Cd3 Ga1 Sb1 Te3 (R3m) was studied in r2SCAN+D3, where its volume of the conventional unit cell (hexagonal axes, 24 atoms) equals 791.0 Å³.
Within r2SCAN+rVV10, Ag1 Ga1 Nb2 S5 (Pmmm) is found to have a unit-cell volume of 167.3 Å³, a number of atoms in the cell of 9 and a volume per atom of 18.59 Å³.
Within DFT-r2SCAN, As1 Cd1 Ga1 Se1 (R3m) is found to have a unit cell volume (hexagonal axes, Z = 3) of 306.0 Å³.
Within Tersoff (force field), ordered Si0.25Ge0.75 (P-6m2) is found to have a unit cell volume of 175.5 Å³, a number of atoms in the cell of 8 and a volume per atom of 21.94 Å³.
Within DFT-r2SCAN, Ca1 Ni1 Zn4 (P-6m2) is found to have a unit-cell volume (Z = 1) of 97.03 Å³.
Within DFT-r2SCAN, AgSiTeO6 (C2/c) is found to have a conventional cell volume (36 atoms) of 409.0 Å³.
Within DFT-PBEsol, Ir1 V3 (Fm-3m) is found to have a unit cell volume (16 atoms) of 208.8 Å³.
Within r2SCAN+rVV10, La4 Te3 Zn1 (Cmmm) is found to have a unit cell volume of 528.8 Å³, a number of formula units Z of 2 and a volume per atom of 33.05 Å³.
Ti5Si (P-62m) was studied in DFT-r2SCAN, where its conventional cell volume equals 96.90 Å³ and its number of formula units Z equals 1.
Within DFT-r2SCAN, Ba1 Ir2 O6 (P63/mcm) is found to have a unit cell volume of 271.6 Å³ and a number of atoms in the cell of 18.
Ba1 Ni4 Si4 Sr3 (I4mm) was studied in DFT-r2SCAN, where its unit-cell volume equals 586.9 Å³ and its number of formula units Z equals 2.
Within DFT-r2SCAN, Mo1 N64 Ta63 (I4/mmm) is found to have a unit cell volume (256 atoms) of 2752 Å³.
C2 Ti3 (C2/m) was studied in DFT-r2SCAN, where its volume of the unit cell equals 242.4 Å³ and its number of formula units Z equals 4.
Within PET-OMat-S (machine-learned potential), Cu1 In1 Sc1 (P63/mmc) is found to have a volume of the unit cell of 113.7 Å³ and a number of formula units Z of 2.
Nb1 Ru2 Ti1 (P4/mmm) was studied in AM05, where its conventional cell volume (Z = 1) equals 58.81 Å³.
As1 In5 Sb4 (R3m) was studied in PET-MAD-S 1.6 (machine-learned potential), where its conventional cell volume (hexagonal axes) equals 1008 Å³ and its number of formula units Z equals 3.